{"formula": "SnMnCa", "sg": "P4/nmm, no. 129", "xc": "r2SCAN", "root-mean-square displacement of calcium along the c axis at 298 K [Å]": 0.107, "rms thermal displacement of Ca atoms normal to the c axis at 298 K [Å]": 0.103, "root-mean-square displacement of manganese along the c axis at 298 K [Å]": 0.094, "rms thermal displacement of Mn atoms normal to the c axis at 298 K [Å]": 0.105, "root-mean-square displacement of tin along the c axis at 298 K [Å]": 0.101, "rms thermal displacement of Sn atoms normal to the c axis at 298 K [Å]": 0.090}